compound  space group  case  method  remark  result
γ-Ge3N4  Fd-3m  Cr on Ge's site, site 8a at 0.12 0.12 0.12  r2SCAN with HSE06 band edges  further charges may be stable  ZPL (e⁻ capture at q = +2) 2.21 eV; E_rel (e⁻ capture at q = +2) 0.51 eV; average vibrational quantum for electron capture by a centre of charge +2 94 meV; lower limit of the Huang-Rhys parameter for electron capture at q = +2 5.5; classical barrier for nonradiative electron capture in the +2 charge state 1.39 eV; emission maximum assuming radiative electron capture by a center of charge +2 1.69 eV
Ca3Al2O6  I4/mmm  F on O's site, site 8g at 0 0.5 0.08  r2SCAN with HSE06 band edges  -  zero-phonon transition energy for hole capture by the q = 0 defect 3.60 eV; Franck-Condon shift dFC for capture of a hole by a center of charge 0 1.36 eV; average phonon energy ⟨ħω⟩ for hole trapping at a defect of charge 0 72 meV; lower bound on the HR factor for hole capture at charge 0 19.0; classical barrier for nonradiative hole capture in charge state 0 0.91 eV; Eem (radiative h⁺ capture, initial charge 0) 2.23 eV
Mg3ZnO4  Cm  Li on Zn's site  r2SCAN with HSE06 band edges  further charges may be stable  ZPL (e⁻ capture at q = 0) 2.79 eV; average vibrational quantum for electron capture by a centre of charge 0 60 meV; lower limit of the Huang-Rhys parameter for electron capture at q = 0 17.7; classical barrier for nonradiative electron capture in the 0 charge state 0.70 eV; emission maximum assuming radiative electron capture by a center of charge 0 1.73 eV
Ca2ZnN2  I4/mmm  point defect Ca_Zn  r2SCAN with HSE06 band edges  -  ZPL (e⁻ capture at q = +1) 1.30 eV; E_rel (e⁻ capture at q = +1) 0.27 eV; average vibrational quantum for electron capture by a centre of charge +1 51 meV; lower limit of the Huang-Rhys parameter for electron capture at q = +1 5.3; classical barrier for nonradiative electron capture in the +1 charge state 1.00 eV; emission maximum assuming radiative electron capture by a center of charge +1 1.04 eV
HfZrO4  Cmmm  point defect Ta_Zr  r2SCAN with HSE06 band edges  further charges may be stable  zero-phonon transition energy for hole capture by the q = 0 defect 4.43 eV; Franck-Condon shift dFC for capture of a hole by a center of charge 0 1.08 eV; average phonon energy ⟨ħω⟩ for hole trapping at a defect of charge 0 81 meV; lower bound on the HR factor for hole capture at charge 0 13.4; Eem (radiative h⁺ capture, initial charge 0) 3.35 eV
diopside (CaMgSi2O6)  C2/c  Al on Si's site  r2SCAN with HSE06 band edges  -  ZPL (e⁻ capture at q = 0) 5.49 eV; E_rel (e⁻ capture at q = 0) 1.26 eV; average vibrational quantum for electron capture by a centre of charge 0 72 meV; lower limit of the Huang-Rhys parameter for electron capture at q = 0 17.6; emission maximum assuming radiative electron capture by a center of charge 0 4.23 eV
NaBS2  R-3c  point defect Si_B  r2SCAN with HSE06 band edges  -  zero-phonon transition energy for hole capture by the q = 0 defect 1.86 eV; Franck-Condon shift dFC for capture of a hole by a center of charge 0 1.30 eV; average phonon energy ⟨ħω⟩ for hole trapping at a defect of charge 0 29 meV; lower bound on the HR factor for hole capture at charge 0 45.2; classical barrier for nonradiative hole capture in charge state 0 0.06 eV
MgCd2S3  Imm2  V on Mg's site  r2SCAN with HSE06 band edges  -  zero-phonon transition energy for hole capture by the q = 0 defect 2.11 eV; Franck-Condon shift dFC for capture of a hole by a center of charge 0 0.51 eV; average phonon energy ⟨ħω⟩ for hole trapping at a defect of charge 0 34 meV; lower bound on the HR factor for hole capture at charge 0 15.1; classical barrier for nonradiative hole capture in charge state 0 1.27 eV; Eem (radiative h⁺ capture, initial charge 0) 1.60 eV
Ag2GaAlTe4  I-4  point defect Ga_Ag, Wyck. 2a, frac. coords. 0 0 0  r2SCAN+rVV10 with HSE06 band edges  further charges may be stable  ZPL (e⁻ capture at q = +2) 0.97 eV; E_rel (e⁻ capture at q = +2) 0.26 eV; average vibrational quantum for electron capture by a centre of charge +2 17 meV; lower limit of the Huang-Rhys parameter for electron capture at q = +2 15.6; classical barrier for nonradiative electron capture in the +2 charge state 0.48 eV; emission maximum assuming radiative electron capture by a center of charge +2 0.70 eV
B-Ta2O5  -  point defect Mn_Ta  r2SCAN with HSE06 band edges  -  zero-phonon transition energy for hole capture by the q = -2 defect 2.90 eV; Franck-Condon shift dFC for capture of a hole by a center of charge -2 0.93 eV; average phonon energy ⟨ħω⟩ for hole trapping at a defect of charge -2 83 meV; lower bound on the HR factor for hole capture at charge -2 11.2; classical barrier for nonradiative hole capture in charge state -2 1.05 eV; Eem (radiative h⁺ capture, initial charge -2) 1.97 eV
Ga2TeS2  Cc  Ga vacancy, site 4a at 0 0.07 0  r2SCAN+rVV10 with HSE06 band edges  further charges may be stable  zero-phonon transition energy for hole capture by the q = -2 defect 1.51 eV; Franck-Condon shift dFC for capture of a hole by a center of charge -2 0.44 eV; average phonon energy ⟨ħω⟩ for hole trapping at a defect of charge -2 18 meV; lower bound on the HR factor for hole capture at charge -2 24.3; classical barrier for nonradiative hole capture in charge state -2 0.66 eV; Eem (radiative h⁺ capture, initial charge -2) 1.07 eV
PdGeSeS2  C2/m  F on Se's site  r2SCAN+rVV10 with HSE06 band edges  -  zero-phonon transition energy for hole capture by the q = 0 defect 1.15 eV; Franck-Condon shift dFC for capture of a hole by a center of charge 0 0.18 eV; average phonon energy ⟨ħω⟩ for hole trapping at a defect of charge 0 27 meV; lower bound on the HR factor for hole capture at charge 0 6.6; classical barrier for nonradiative hole capture in charge state 0 1.30 eV; Eem (radiative h⁺ capture, initial charge 0) 0.97 eV